ScHfCoRh (space group No. 216); r²SCAN; ε″ (interband, 0.5 eV) 53; ε″ (interband, 0.75 eV) 23; ε″ (interband, 1 eV) 19; ε″ (interband, 1.25 eV) 16; ε″ (interband, 1.5 eV) 14; ε″ (interband, 2 eV) 19
Zr2FeZn3 (space group No. 166); r²SCAN; ε″ (interband, 0.5 eV) 44; ε″ (interband, 0.75 eV) 41; ε″ (interband, 1 eV) 39; ε″ (interband, 1.25 eV) 35; ε″ (interband, 1.5 eV) 29; ε″ (interband, 2 eV) 19